Ag2CuTaTe4 in P-42m, temperature: 600, bands: hse06, carriers: electrons, doping: 19 by AMSET without the carriers' screening of phonons (r2SCAN's bands fitted to HSE06's, with spin-orbit coupling) -> n-type Seebeck coefficient S (10¹⁹ cm⁻³, 600 K, AMSET) -499 μV/K, AMSET power factor at 600 K and optimal electron doping 16.0 μW/(cm K²), peak n-type thermoelectric power factor S²σ at 600 K along the most favorable axis, from AMSET 20.7 μW/(cm K²), ratio of the maximum n-type power factor along the best axis to the worst-axis power factor at the same carrier concentration (AMSET, 600 K) 1.5, peak n-type ZT at 600 K with an assumed lattice thermal conductivity 0.71